* Re<sub>2</sub>K<sub>4</sub>OCl<sub>10</sub> in I4/mmm, tetragonal: r²SCAN+rVV10 vib. entropy (50 K) 94 J/(mol K), vib. entropy (100 K) 240 J/(mol K), vib. entropy (200 K) 462 J/(mol K), vib. entropy (298 K) 614 J/(mol K), vib. entropy (600 K) 896 J/(mol K), vib. entropy (1000 K) 1110 J/(mol K)
* AlZnCuV in P4mm, tetragonal: DFT-r2SCAN cohesive energy of the solid 3.61 eV per atom, electronic DOS g(E<sub>F</sub>) 0.28 per eV per atom, bare linear specific-heat coefficient γ<sub>b</sub> 2.68 mJ/(mol K²), volumetric mass density 6.40 g/cm^3
* Al<sub>2</sub>V<sub>5</sub>C<sub>3</sub> in R-3m, rhombohedral: r²SCAN+DMFT at 600 K with a fixed double counting magnetic-ion character at the poorer band edge in DMFT, set to 0 if gapless or if a wide band determines the gap 0.00 %, electronic heat capacity coefficient by DMFT 14.1 mJ/(mol K²)
* CuMoTiHf in F-43m, cubic: DFT-r2SCAN energy above the convex hull 71 meV atom⁻¹, cohesive energy of the solid 5.22 eV per atom, electronic DOS g(E<sub>F</sub>) 0.73 per eV per atom, bare linear specific-heat coefficient γ<sub>b</sub> 6.88 mJ/(mol K²), volumetric mass density 9.91 g/cm^3, formation energy E<sub>f</sub> calculated with spin–orbit coupling (SOC) -0.082 eV per atom
* MoSTe in P-6m2, hexagonal: PBEsol+DMFT Sommerfeld coefficient γ 1.650 mJ/(mol K²)
* SnAu<sub>8</sub>Sb<sub>2</sub> in P-1, triclinic: DFT-r2SCAN energy above the convex hull 76 meV atom⁻¹, cohesive energy of the solid 3.21 eV per atom, electronic DOS g(E<sub>F</sub>) 0.36 per eV per atom, bare linear specific-heat coefficient γ<sub>b</sub> 9.3 mJ/(mol K²), volumetric mass density 13.99 g/cm^3, formation energy E<sub>f</sub> calculated with spin–orbit coupling (SOC) 0.042 eV per atom
* FeScC<sub>2</sub> in P4/nmm, tetragonal: DFT-r2SCAN Cv (T = 50 K) 5.6 J/(mol K), Cv (T = 100 K) 25.6 J/(mol K), Cv (T = 200 K) 58.4 J/(mol K), Cv (T = 298 K) 74.0 J/(mol K), Cv (T = 600 K) 90.4 J/(mol K), Cv (T = 1000 K) 96.0 J/(mol K)
* Zn<sub>12</sub>Sr in I4/mmm, tetragonal: DFT-r2SCAN energy above the convex hull 81 meV atom⁻¹, cohesive energy of the solid 1.64 eV per atom, electronic DOS g(E<sub>F</sub>) 0.22 per eV per atom, bare linear specific-heat coefficient γ<sub>b</sub> 6.8 mJ/(mol K²), volumetric mass density 7.02 g/cm^3
* HfMnSr<sub>2</sub>O<sub>6</sub> in C2/m, monoclinic: r²SCAN+U Cv (T = 50 K) 35 J/(mol K), Cv (T = 100 K) 92 J/(mol K), Cv (T = 200 K) 163 J/(mol K), Cv (T = 298 K) 198 J/(mol K), Cv (T = 600 K) 233 J/(mol K), Cv (T = 1000 K) 243 J/(mol K)
* rock salt MgSe: DFT-PBEsol average linear thermal expansion coefficient at 300 K 16.75 ×10⁻⁶ K⁻¹, macroscopic Grüneisen parameter at 300 K 1.706, heat capacity at 300 K under constant pressure 48.24 J/(mol K), third-law entropy at 298.15 K 66.22 J/(mol K) [observed: heat capacity 47.98 J/(mol K) (rock salt, 298 K), standard entropy 62.76 J/(mol K) (rock salt, 298 K)]
* FeMnTi in Imma, orthorhombic: DFT-r2SCAN cohesive energy of the solid 4.35 eV per atom, electronic DOS g(E<sub>F</sub>) 0.64 per eV per atom, bare linear specific-heat coefficient γ<sub>b</sub> 4.53 mJ/(mol K²), volumetric mass density 6.53 g/cm^3
* La<sub>8</sub>PSe<sub>4</sub>S<sub>3</sub> in R-3m, rhombohedral: r²SCAN+rVV10 energy above the convex hull 0.0 meV atom⁻¹, cohesive energy of the solid 5.90 eV per atom, electronic DOS g(E<sub>F</sub>) 0.48 per eV per atom, bare linear specific-heat coefficient γ<sub>b</sub> 18.1 mJ/(mol K²), volumetric mass density 5.98 g/cm^3
* SnZn<sub>2</sub>Li<sub>4</sub>Ge in P-4m2, tetragonal: DFT-r2SCAN energy above the convex hull 27 meV atom⁻¹, cohesive energy of the solid 2.40 eV per atom, electronic DOS g(E<sub>F</sub>) 0.015 per eV per atom, bare linear specific-heat coefficient γ<sub>b</sub> 0.24 mJ/(mol K²), volumetric mass density 4.67 g/cm^3, formation energy E<sub>f</sub> calculated with spin–orbit coupling (SOC) -0.350 eV per atom
* CaRhN in P4/mmm: PBEsol+DMFT Sommerfeld coefficient γ 4.443 mJ/(mol K²)
* BeO in P63/m: DFT-PBEsol minimum optical phonon frequency ω<sub>min</sub> at the Γ point (imaginary modes negative) 238.2 1/cm, heat capacity at 300 K under constant pressure 26.84 J/(mol K), third-law entropy at 298.15 K 16.758 J/(mol K) [observed: BeO (P63mc): standard entropy 3.4 cal/(mol K) (298 K); BeO (α, P63mc): heat capacity 6.11 cal/(mol K) (298 K)]
* Tl<sub>2</sub>Co in Fddd, orthorhombic: PBEsol+DMFT Sommerfeld coefficient γ 29.547 mJ/(mol K²)